Simulation summary

## La₅RhTe₄ [#111]
r2SCAN+rVV10 results
net moment m per formula unit: 0.00 Bohr magnetons